DFT results

| Compound | Space group | System | Method | Remark | Result |
|---|---|---|---|---|---|
| Sc3Pt4Zn | P4/mmm | - | DFT (r2SCAN) | - | imaginary part of the dielectric constant due to interband transitions at 0.5 eV 51; imaginary part of the dielectric constant due to interband transitions at 0.75 eV 26; imaginary part of the dielectric constant due to interband transitions at 1 eV 24; imaginary part of the dielectric constant due to interband transitions at 1.25 eV 18; imaginary part of the dielectric constant due to interband transitions at 1.5 eV 14; imaginary part of the dielectric constant due to interband transitions at 2 eV 13 |
| ordered Hf0.5Zr0.5TiP | I4mm | - | DFT (r2SCAN) | - | principal component of the electric field gradient at the hafnium site -15.5 ×10²¹ V/m²; EFG asymmetry (Hf) 0.00; Hf quadrupolar coupling constant C_Q (absolute value) 1261 MHz; highest-frequency Hf NQR line 270 MHz; principal component of the electric field gradient at the zirconium site -5.91 ×10²¹ V/m²; EFG asymmetry (Zr) 0.00 |
| Ta4N5 | I4/m | - | derived from Eliashberg theory (on r2SCAN's linear response, with PBEsol's spin-orbit correction) | - | J_d (clean limit) 86.7 MA/cm² |
| RbMnF4 | P2_1/c | - | r2SCAN+U | - | saturation magnetization 0.51 T |
| C9H6O7Sr | P-1 | - | r2SCAN+rVV10 shifted to the HSE06 gap | - | static index of refraction (electronic only) 1.75; high-frequency relative permittivity 3.06; index of refraction n for 589 nm light 1.79; optical anisotropy Δn in the long-wavelength limit 0.302; birefringence value (Δn) at λ = 589 nm 0.351; Abbe number (ν_d) 23 |
| Y3Tl | Pm-3m | +0.75% equibiaxial strain in (111) | hybrid DFT (HSE06) | - | wavenumber of the lowest-lying optical phonon at the Brillouin zone centre (negative if imaginary) 76.51 cm^-1 |
| LaMoO4Br | Pc | - | DFT (r2SCAN) | - | elastic stiffness constant C11 134 GPa; elastic stiffness constant C12 30.2 GPa; elastic stiffness constant C13 47.5 GPa; elastic stiffness constant C22 101 GPa; elastic stiffness constant C23 63.6 GPa; elastic stiffness constant C33 116 GPa |
| Cs2PbCl4Br2 | I4/mmm | - | DFT-LDA | without LO-TO splitting | highest-frequency Γ mode without LO–TO splitting 246 cm^-1 |
| YRhAl3 | Pnma | - | DFT (r2SCAN) | - | unscreened plasma energy of the conduction electrons 3.42 eV; minimum unscreened ħω_p over polarizations 2.50 eV; lowest volume plasmon energy E_p 15.46 eV; −Re(ε)/Im(ε) at a wavelength of 633 nm 0.30; fraction of incident sunlight absorbed by an opaque specimen 43 %; luminous transmittance of a 10 nm thick film 38 % |
| Tb(SeO3)F | P2_1/m | - | DFT (r2SCAN) | - | hole effective mass along the a axis 0.98 mₑ; effective hole mass along the ab-plane normal 4.1 mₑ; hole effective mass along the b axis 12 mₑ |
| Ca3Zn2As4 | C2/m | - | DFT (r2SCAN) | - | bulk modulus 57 GPa |
| Hf2CoNi3Si4 | Cm | - | DFT (PBEsol) | - | calculated electronic band gap 0.00 eV |